Computed values

La3AuO [Pnma]; r2SCAN+rVV10; hull distance: 16 meV per atom; cohesive energy of the solid: 5.47 eV atom⁻¹; DOS at EF: 0.59 per eV per atom; Sommerfeld constant without mass enhancement: 6.95 mJ/(mol K²); ρ: 8.33 g/cc; ΔEf with SOC: -1.619 eV atom⁻¹